First-principles data

crystal, symmetry, case, method, remark, result
SrNi3(CO3)4, R32, -, HSE06, -, ion-clamped dielectric constant 3.08; index of refraction (n) 1.76; double refraction 0.202; optical reflectivity at photon energies below Eg 0.075; electronic polarizability 20.1 Å³ per formula unit
Nb2VZn, P4/mmm, -, r²SCAN, -, wavelength of the reflectance dip 460 nm; reflectivity at the dip 55 %
Ba2Tl2S3, "C2/m, #12", -, r2SCAN+rVV10, -, shortest Tl–S distance 2.85 angstrom; shortest Ba–S distance 3.09 angstrom
Zn2Rb5FrO5, "Cm, #8", -, r2SCAN shifted to the HSE06 gap, -, refractive index n (λ → ∞) 1.78; ion-clamped dielectric constant 3.17; n at 589 nm 1.84; birefringence in the long-wavelength limit 0.064; birefringence Δn at 589 nm 0.093; νd 15
Cu3P4S3Br3, "Pnma, #62", "P vacancy defect, 4c site (0.35, 0.25, 0.56), in equilibrium with the host's decomposition products", r2SCAN with HSE06 band edges, further charges may be stable, energy of formation for net charge -1 with the electron chemical potential at the VBM 2.45 eV
MnSn2SbS5, Cmc21, -, HSE06, -, computed VBM–CBM gap 0.00 eV
glassy Ti0.5Al0.3Hf0.2O1.85, -, -, r2SCAN+rVV10, a learned potential made the glass, electronic dielectric constant 4.53; static dielectric constant 21.9
Co2Rb3Cl8, "R-3m, #166", -, r2SCAN+U+rVV10, -, density of states at the Fermi level 0.57 per eV per atom
B-Ta2O5, -, "N substituting for O, crystallographic site 8f, atomic coordinates (0.11, 0.45, 0.97)", r2SCAN with HSE06 band edges, -, no. of unpaired e⁻ (charge +3) 0.00; no. of unpaired e⁻ (charge +2) 1; no. of unpaired e⁻ (charge +1) 0.00; no. of unpaired e⁻ (charge -1) 0.00
Bi4GeS7, "P-3m1, #164", -, r2SCAN+rVV10, -, K/μ 1.62; P-wave velocity VP 3.33 km s⁻¹; transverse elastic wave velocity vt 1.94 km s⁻¹; Debye-averaged speed of sound 2.15 km s⁻¹; ΘD 219 K; theoretical minimum κL 0.47 W m⁻¹ K⁻¹
MgLaSi2, "I4_1/amd, #141", -, r²SCAN, -, average Bader volume of La 23.1 Å³; average Bader volume of Mg 8.7 Å³; average Bader volume of Si 27.4 Å³
MnYbF7, "P2_1, #4", -, r2SCAN+U, -, energy above the hull (EAH) 0.0 meV/atom; mass density 5.16 g/cc; ΔHf (incl. SOC) -3.256 eV/atom
PdCo2Ti8Sb4, "I-42m, #121", -, r²SCAN, -, DOS at EF with SOC 0.53 per eV per atom
BiSrO2I, "Cmcm, #63", electrons in the conduction band, r2SCAN with spin–orbit coupling, -, thermopower at 300 K for a doping level of 1e+18 cm⁻³ -587 uV/K; thermopower at 300 K for a doping level of 1e+19 cm⁻³ -389 uV/K; thermopower at 300 K for a doping level of 1e+20 cm⁻³ -192 uV/K; thermopower at 300 K for a doping level of 1e+21 cm⁻³ -37 uV/K
Ga10RhLa2, "I4/mmm, #139", -, r²SCAN, -, ħω_p 3.50 eV; rms band velocity at the Fermi level 5.53 ×10⁵ m/s; product of electrical resistivity ρ and carrier mean free path λ 24.7 ×10⁻¹⁶ Ω m²; lowest free-carrier plasma energy 2.54 eV; maximum plasma frequency 3.89 eV; resistivity × MFP along the best axis 20.4 ×10⁻¹⁶ Ω m²
PdBaCl4, "Pbcn, #60", -, HSE06, -, computed direct gap Eg^dir 2.91 eV; computed fundamental gap including spin–orbit effects 2.87 eV
Al3Ga4N3As4, "Imm2, #44", -, r²SCAN, doubtful, hole eff. mass (directional harmonic avg.) 0.180 mₑ
Rh5Sc6Ge, "Immm, #71", -, r2SCAN+rVV10, -, cell volume per atom 16.8 Å³ per atom
AlMn6Ge, "P-6m2, #187", -, GGA-PBEsol, not the ground state, lowest zone-center optical phonon frequency (negative if imaginary) 73.55 cm-1
CeMg4N4, C2/m, -, r²SCAN, -, me* 7.60 mₑ
ZnGaInO4, "P2/m, #10", "Sn substituting for In next to Sn substituting for Ga, ordered alloy structure", r²SCAN, -, "ΔE relative to the closest pair (lowest found, q = +2, d = 4.9 Å) -0.11 eV; ΔE relative to the closest pair (lowest found, q = +2, d = 4.91 Å) -0.10 eV"
Co3Ru7Nb2, "Pm, #6", -, GGA-PBEsol, -, density of electronic states g(E) within roughly 0.4 eV on either side of the Fermi level 0.988 states/eV per atom; degree of spin polarisation around EF -1.11 %; largest local magnetic moment (spin contribution) 0.743 μB
Ti3RhTe6, "R-3, #148", -, r²SCAN, -, wavelength of the reflectance dip 440 nm; reflectivity at the dip 40 %
Cr4RhIr, F-43m, -, r²SCAN, "metallic, and in good metals electrons carry most of the heat", K/μ 2.02; P-wave velocity VP 6.46 km s⁻¹; transverse elastic wave velocity vt 3.53 km s⁻¹; Debye-averaged speed of sound 3.94 km s⁻¹; ΘD 510 K; theoretical minimum κL 1.4 W m⁻¹ K⁻¹